Calculated properties

## lanthanum vanadium sulfide (LaVS4) (space group I4_1/acd)
r²SCAN+rVV10 results
total magnetic moment: 0.00 μB per formula unit

## TlPbFeF6 (space group P3)
r²SCAN+U results
total magnetic moment: 0.00 μB per formula unit

## VZr3CN3 (space group Amm2)
SCAN results
remark: another spin order may be lower
total magnetic moment: 1.56 μB per formula unit

## Mg2InPN4 (space group I-42m)
r²SCAN+rVV10 results
total magnetic moment: 0.00 μB per formula unit

## Co2RhNi2Al5 intermetallic (space group P4mm)
DFT-r2SCAN results
remark: doubtful; another spin order may be lower
total magnetic moment: 1.55 μB per formula unit

## yttrium iron germanide (YFeGe2) (space group P2_1/m)
DFT-r2SCAN results
total magnetic moment: 0.00 μB per formula unit

## Mn2NiCu2 intermetallic (space group C2/m)
DFT-r2SCAN results
total magnetic moment: 0.00 μB per formula unit

## Co2LaBP (space group I4mm)
DFT-r2SCAN results
total magnetic moment: 0.00 μB per formula unit

## MoCu3Co2 intermetallic (space group P-6m2)
AM05 results
remark: another spin order may be lower
total magnetic moment: 3.48 μB per formula unit

## Sr6Ni3N (space group P-3m1)
DFT-r2SCAN results
total magnetic moment: 0.00 μB per formula unit

## NbAgZn intermetallic (space group Cmme)
DFT-r2SCAN results
total magnetic moment: 0.00 μB per formula unit

## neodymium nickel germanide (Nd2NiGe3) (space group Pmm2)
DFT-r2SCAN results
remark: 4f moments left out
total magnetic moment: 0.00 μB per formula unit

## CuBe2O3 (space group P42/mmc)
r²SCAN+U results
total magnetic moment: 0.00 μB per formula unit

## K3(CO3)F (space group R-3c)
DFT-r2SCAN results
total magnetic moment: 0.00 μB per formula unit

## Co21Ge2B6 (space group Fm-3m)
DFT-r2SCAN results
total magnetic moment: 24.80 μB per formula unit

## potassium barium cobalt hydride (KBaCoH6) (space group F-43m)
DFT-r2SCAN results
total magnetic moment: 0.00 μB per formula unit

## perovskite potassium nickel trifluoride
TPSS results
total magnetic moment: 0.00 μB per formula unit

## Ca122 (CaFe2As2) (space group P-3m1)
DFT-r2SCAN results
total magnetic moment: 0.00 μB per formula unit

## LiCo2Al intermetallic (space group I4/mmm)
DFT-r2SCAN results
total magnetic moment: 2.5 μB per formula unit

## D022 Pt3V (space group I4/mmm)
SCAN+rVV10 results
remark: other calculations of this phase find no net moment
total magnetic moment: 1.01 μB per formula unit

## ullmannite-type PdSbS
DFT-r2SCAN results
total magnetic moment: 0.00 μB per formula unit

## L12 FePd3
LAK results
total magnetic moment: 4.32 μB per formula unit

## Nb2ScB4C (space group R-3m)
DFT-PBEsol results
total magnetic moment: 0.00 μB per formula unit

## SrCr2Co6P5 (space group Pmmn)
DFT-PBE results
remark: another spin order may be lower
total magnetic moment: 1.60 μB per formula unit